crystal, symmetry, system, method, remark, result
anatase TiO₂, "I4₁/amd, tetragonal", pair made of a vacant Ti site and a F substitutional on O, r²SCAN, the host may rearrange around F_O–v_Ti(+1), trap level Et − Ev (+/3−) 0.99 eV
ScAlTeO6, P-31c, F on O's site, HSE, -, trap level Et − Ev (+/−) 3.57 eV; trap depth Ec − Et (+/−) 1.73 eV
foordite (SnNb₂O₆), -, antisite Nb on the Sn sublattice, DD-RSH-CAM, further charges may be stable, trap level Et − Ev (3+/2+) 1.10 eV; trap depth Ec − Et (3+/2+) 1.72 eV; trap level Et − Ev (2+/+) 1.75 eV; trap depth Ec − Et (2+/+) 1.08 eV
LaAgOTe, "P4/nmm, tetragonal", N substitutional on Te, HSE, -, trap level Et − Ev (0/−) 0.03 eV; trap depth Ec − Et (0/−) 2.37 eV
BaMgO2, Cmcm, Ba vacancy, r²SCAN with HSE06 band edges, further charges may be stable, trap level Et − Ev (−/2−) 1.22 eV; trap depth Ec − Et (−/2−) 3.47 eV
Cd₂ZnSe₃, "Imm2, orthorhombic", Li substitutional on Zn, DD-RSH-CAM, further charges may be stable, trap level Et − Ev (+/−) 0.29 eV; trap depth Ec − Et (+/−) 1.94 eV
ordered Hf₀.₅Zr₀.₅O₂, "Pc, monoclinic", "pair made of an Y substitutional on Hf and a Sr substitutional on Hf, ordered alloy", r²SCAN, the host may rearrange around Sr_Hf–Y_Hf(+1), trap level Et − Ev (+/0) 0.06 eV
Sr₃MgPtO₆, "R3̄c, rhombohedral", vacant Mg site, HSE, -, trap level Et − Ev (0/−) 0.67 eV; trap depth Ec − Et (0/−) 3.82 eV; trap level Et − Ev (−/2−) 1.15 eV; trap depth Ec − Et (−/2−) 3.34 eV
epsilon-Ag2V4O11, C2/m, "Cl on O's site, site 4i at 0.18 0 0.02", r²SCAN with HSE06 band edges, further charges may be stable, trap level Et − Ev (+/0) 1.87 eV; trap depth Ec − Et (+/0) 0.03 eV
Sr₃ZnPdO₆, "R3̄c, rhombohedral", N substitutional on O, r²SCAN with HSE06 band edges, -, trap level Et − Ev (2+/+) 0.70 eV; trap depth Ec − Et (2+/+) 3.12 eV; trap level Et − Ev (+/0) 1.12 eV; trap depth Ec − Et (+/0) 2.70 eV; trap level Et − Ev (0/−) 2.15 eV; trap depth Ec − Et (0/−) 1.67 eV
Bi₃B₅O₁₂, "Pnma, orthorhombic", "Cl substitutional on O, Wyckoff position 4c at (0.34, 0.25, 0.15)", HSE, further charges may be stable, trap level Et − Ev (+/−) 3.85 eV; trap depth Ec − Et (+/−) 0.84 eV
Sr₂(CN₂)Cl₂, "C2/m, monoclinic", antisite N on the Cl sublattice, DD-RSH-CAM, -, trap level Et − Ev (2+/+) 0.98 eV; trap depth Ec − Et (2+/+) 6.14 eV; trap level Et − Ev (+/0) 2.03 eV; trap depth Ec − Et (+/0) 5.09 eV; trap level Et − Ev (0/−) 4.19 eV; trap depth Ec − Et (0/−) 2.93 eV
GaAl₂As₃, "Cc, monoclinic", "C substitutional on As, Wyckoff site 4a, x = 0.37, y = 0.25, z = 0.63", r²SCAN with HSE06 band edges, -, trap level Et − Ev (0/−) 0.05 eV; trap depth Ec − Et (0/−) 2.03 eV
ZnAl₂GeN₄, "I4̄2m, tetragonal", Ni substitutional on Zn, r²SCAN with HSE06 band edges, further charges may be stable, trap level Et − Ev (+/0) 1.43 eV; trap depth Ec − Et (+/0) 2.80 eV; trap level Et − Ev (0/−) 3.47 eV; trap depth Ec − Et (0/−) 0.76 eV
Ca2BiGaO6, P21/c, Ga on Bi's site, HSE, -, trap level Et − Ev (2+/+) 1.22 eV; trap depth Ec − Et (2+/+) 1.52 eV; trap level Et − Ev (+/0) 1.39 eV; trap depth Ec − Et (+/0) 1.35 eV; trap level Et − Ev (0/2−) 1.76 eV; trap depth Ec − Et (0/2−) 0.99 eV
Al2O3, Pbcn, interstitial Al, r²SCAN with HSE06 band edges, further charges may be stable, trap level Et − Ev (3+/2+) 4.77 eV; trap depth Ec − Et (3+/2+) 2.72 eV; trap level Et − Ev (2+/+) 5.70 eV; trap depth Ec − Et (2+/+) 1.79 eV; trap level Et − Ev (+/0) 7.45 eV; trap depth Ec − Et (+/0) 0.04 eV
stibnite Sb₂S₃, -, "Cl substitutional on S, Wyckoff position 4c at (0.38, 0.25, 0.56)", HSE, -, trap level Et − Ev (+/−) 1.49 eV; trap depth Ec − Et (+/−) 0.35 eV
Cu₂ZnSiTeS₃, "Cm, monoclinic", H interstitial, HSE, -, trap level Et − Ev (+/−) 0.63 eV; trap depth Ec − Et (+/−) 1.21 eV
C18H15CrNO3, P-1, "Cl on O's site, site 2i at 0.41 0.1 0.03", r²SCAN+rVV10 with HSE06 band edges, -, trap level Et − Ev (+/0) 1.51 eV; trap depth Ec − Et (+/0) 2.47 eV; trap level Et − Ev (0/−) 3.41 eV; trap depth Ec − Et (0/−) 0.57 eV
CuInTe₂, "I4̄2d, tetragonal", Mg substitutional on Cu, r²SCAN+rVV10 with HSE06 band edges, further charges may be stable, trap level Et − Ev (+/0) 1.01 eV; trap depth Ec − Et (+/0) 0.01 eV
CaMg₂As₂, "P3̄m1, trigonal", vacant Ca site, HSE, -, trap level Et − Ev (0/−) 0.03 eV; trap depth Ec − Et (0/−) 1.88 eV; trap level Et − Ev (−/2−) 0.11 eV; trap depth Ec − Et (−/2−) 1.80 eV
RbZn4(BO3)3, P2/c, Rb vacancy, DD-RSH-CAM, further charges may be stable, trap level Et − Ev (0/−) 2.42 eV; trap depth Ec − Et (0/−) 4.88 eV
La2O2Se, P-3m1, V on La's site, HSE, -, trap level Et − Ev (2+/+) 0.75 eV; trap depth Ec − Et (2+/+) 2.63 eV; trap level Et − Ev (+/0) 1.39 eV; trap depth Ec − Et (+/0) 2.00 eV; trap level Et − Ev (0/−) 2.12 eV; trap depth Ec − Et (0/−) 1.26 eV
monoclinic ZrO2, P21/c, Mg on Zr's site next to Nb on Zr's site, PBE0, -, trap level Et − Ev (−/2−) 4.63 eV; trap level Et − Ev (2−/3−) 5.22 eV